1. hexagonal La₂NiPdP₂ (P6̄m2): DFT-r2SCAN average imaginary part of the interband relative permittivity (800–2500 nm) 12
2. tetragonal Ba₂Zn₄InSn₃ (P4̄m2): DFT-r2SCAN average imaginary part of the interband relative permittivity (800–2500 nm) 21
3. HfZrMoPd (P4mm): DFT-r2SCAN average imaginary part of the interband relative permittivity (800–2500 nm) 43
4. LaPt2Sb2 (P4/nmm): DFT-r2SCAN average imaginary part of the interband relative permittivity (800–2500 nm) 32
5. orthorhombic ScPTe (Pmm2): r2SCAN+rVV10 average imaginary part of the interband relative permittivity (800–2500 nm) 8.7
6. orthorhombic LaAgAs₂ (Fmm2): DFT-r2SCAN average imaginary part of the interband relative permittivity (800–2500 nm) 8.8
7. tetragonal LaPtCuGe₂ (I4̄m2): DFT-r2SCAN average imaginary part of the interband relative permittivity (800–2500 nm) 20
8. rhombohedral Sc₄Pt₃Cu (R3̄m): DFT-r2SCAN average imaginary part of the interband relative permittivity (800–2500 nm) 33